Simulation summary

When tetragonal La$_2$Cu (I4/mmm) is calculated with r²SCAN, the mean Bader charge (La) is 0.69 e and the mean Bader charge (Cu) is -1.37 e.
We ran r²SCAN on a dilute Bi solute in NbP (I41md) (remark: it replaces P; with a chemical potential of -1.6 eV for the replaced atom) and found that its heat of solution from its element is 2.39 eV.
When monoclinic CrWO$_4$ (Pc) is calculated with r²SCAN+U, the hole mass (along a) is 1.2 m_e, the hole mass (along b) is 2.4 m_e and the hole mass (along c) is 6.5 m_e.
We ran r²SCAN on tetragonal La$_2$MgNi (P4/mmm) and found that its wavelength (dip in reflectance) is 390 nm and its reflectance (dip in reflectance) is 49 %.
When trigonal RbBaPuBr$_6$ (P$\bar{3}$1c) is calculated with r²SCAN+U, the nearest neighbours (Pu–Br) is 2.89 Å, the nearest neighbours (Ba–Br) is 3.23 Å and the nearest neighbours (Rb–Br) is 3.47 Å.
When Nb3S5 (P1) is calculated with r²SCAN, the elastic constant (C44) is 61.5 GPa, the elastic constant (C55) is 68.9 GPa, the elastic constant (C66) is 56.2 GPa, the elastic constant (C14) is 8.1 GPa, the elastic constant (C15) is -0.5 GPa and the elastic constant (C16) is 2.6 GPa.
We ran r²SCAN on tetragonal TcAlSi (P4/nmm) and found that its volume is 13.4 Å³/atom.
When the (1 0 $\bar{1}$) face of monoclinic BaP$_2$ (P2$_1$/c) (outermost layer half a plane of Ba, subsurface Ba and P) is calculated with r²SCAN+rVV10, the surface energy is 0.74 J/m2.
We ran r²SCAN+rVV10 on triclinic C$_{16}$H$_{24}$Cu$_3$N$_2$O$_{22}$ (P$\bar{1}$) and found that its volume is 9.0 Å³/atom.
We ran GGA-PBEsol on Mn3AuN (P-4m2) and found that its volume is 11.7 Å³/atom.
When MgHfTeO6 (P-31c) is calculated with r²SCAN, the mean Bader basin volume (Mg) is 5.3 Å³, the mean Bader basin volume (Hf) is 10.0 Å³, the mean Bader basin volume (Te) is 8.4 Å³ and the mean Bader basin volume (O) is 13.9 Å³.
We ran GGA-PBEsol on the (1 1 3) face of orthorhombic Mg$_3$RhSn (Cmcm) and found that its surface energy is 1.05 J/m2.